Computed values

DFT-r2SCAN predicts that MgTiZn2 in P4/mmm has a plasma frequency ω_p of 4.78 eV, an RMS Fermi velocity of 6.39 ×10⁵ m/s, a ρλ of 14.8 ×10⁻¹⁶ Ω m², a minimum plasma frequency of 4.25 eV, a Drude plasma energy (maximum over directions) of 5.02 eV and a figure of merit ρλ along the optimal transport axis of 13.6 ×10⁻¹⁶ Ω m².
DFT-r2SCAN gives Zr2ZnAl3 in R-3m a plasma frequency ω_p of 2.70 eV, an RMS Fermi velocity of 3.47 ×10⁵ m/s, a ρλ of 24.3 ×10⁻¹⁶ Ω m², a minimum plasma frequency of 2.57 eV, a Drude plasma energy (maximum over directions) of 2.77 eV and a figure of merit ρλ along the optimal transport axis of 23.3 ×10⁻¹⁶ Ω m².
DFT-r2SCAN predicts that CaYPd2Ga2 in P-3m1 has a plasma frequency ω_p of 5.41 eV, an RMS Fermi velocity of 6.46 ×10⁵ m/s, a ρλ of 11.4 ×10⁻¹⁶ Ω m², a minimum plasma frequency of 4.04 eV, a Drude plasma energy (maximum over directions) of 5.98 eV and a figure of merit ρλ along the optimal transport axis of 9.76 ×10⁻¹⁶ Ω m².
DFT-r2SCAN predicts that La2IrAu3Al4 in P-4m2 has a plasma frequency ω_p of 4.06 eV, an RMS Fermi velocity of 5.07 ×10⁵ m/s, a ρλ of 15.7 ×10⁻¹⁶ Ω m², a minimum plasma frequency of 2.19 eV, a Drude plasma energy (maximum over directions) of 4.72 eV and a figure of merit ρλ along the optimal transport axis of 11.6 ×10⁻¹⁶ Ω m².